Cs2EuCl5 (Pnma, orthorhombic)
functional: r²SCAN+rVV10
magnetisation μ0M: 0.26 T

Cu3VSe2Te2 (I-4m2, tetragonal)
functional: DFT-HSE06
theoretical band-gap energy: 1.33 eV

BaMgPtAl (R3m, rhombohedral)
functional: DFT-r2SCAN
interband ε2 at 0.5 eV: 37
interband ε2 at 0.75 eV: 21
interband ε2 at 1 eV: 19
interband ε2 at 1.25 eV: 22
interband ε2 at 1.5 eV: 17
interband ε2 at 2 eV: 9.1

LaPtIn4 (Cmcm, orthorhombic)
functional: DFT-r2SCAN
volume per atom: 24.1 A^3/atom

ZnCoF6 (R-3, rhombohedral), temperature: 300 K
functional: r²SCAN+U
force from third-order IFCs as % of that from second-order IFCs at classical thermal displacements: 18
% of heat-carrying phonon scattering from 4ph processes: 9
percent of lattice heat conduction due to interband phonon tunneling: 5

TaPt2 (I4/mmm), (110) surface, 9.5 Å film
functional: DFT-r2SCAN
surface energy γ: 1.95 J m⁻²

TlHF2 (I4/mcm, tetragonal)
functional: DFT-r2SCAN
volume per atom: 15.3 A^3/atom

Co3O3(PO4) (R3m, rhombohedral)
functional: r²SCAN+U
remark: has imaginary modes; without LO-TO splitting
highest phonon wavenumber at q = 0 (without LO–TO splitting): 1100 cm⁻¹